{"formula": "tetragonal BaCu6P4", "sg": "No. 139", "xc": "r²SCAN", "unit-cell volume [Å³]": 355.5, "number of formula units Z": 2}
{"formula": "MnP-type NiSi", "sg": "No. 62", "xc": "HSE12s", "remark": "doubtful: it relaxed to a cell whose proportions differ from the given one's by over 8%", "cell volume (Z = 4) [Å³]": 93.64}